Compound	Space group	Case	Functional	Calculated electronic band gap E$_{g}$ with SOC included [eV]
Ag3ThBr2Cl6	C2/m	-	r²SCAN+rVV10	0.00
tetragonal Y$_{2}$MgPt$_{4}$Al$_{3}$	No. 115	-	DFT (r2SCAN)	0.00
orthorhombic Ti$_{2}$IrZn	No. 63	-	DFT (r2SCAN)	0.00
AgGaTe0.2S1.8	I-42d	random alloy	hybrid DFT (HSE06)	1.90
hexagonal Nb$_{4}$AlSnC$_{2}$	No. 187	-	DFT (r2SCAN)	0.00
TiNi5Pt6	Cmmm	-	DFT (r2SCAN)	0.00
orthorhombic Sc$_{3}$Pt	No. 63	-	DFT (r2SCAN)	0.00
Cr2Pd4Pt3	C2/m	-	DFT (r2SCAN)	0.00
orthorhombic RuPt$_{2}$	No. 63	-	DFT (r2SCAN)	0.00
Hf2ZrAu6	C2/m	-	DFT (r2SCAN)	0.00
orthorhombic CaMg$_{14}$ZnO$_{16}$	No. 47	-	hybrid DFT (HSE06)	5.35
orthorhombic La$_{3}$Au$_{4}$Ge$_{4}$	No. 71	-	DFT (r2SCAN)	0.00